Calculated properties

Formula; Space group; Functional; Result
Ag2CO3; #2; DFT-PBE; "conventional cell volume 176.6 Å³; number of formula units Z 2"
Cr4AgZnO8; #216; DFT-HSE06; "unit cell volume 603.8 Å³; number of atoms in the cell 56"
KCuCoS2; I-4m2; DFT-r2SCAN; volume of the unit cell (10 atoms) 195.5 Å³
Hf2C; #227; DFT-PBEsol; "conventional cell volume 770.9 Å³; number of formula units Z 16"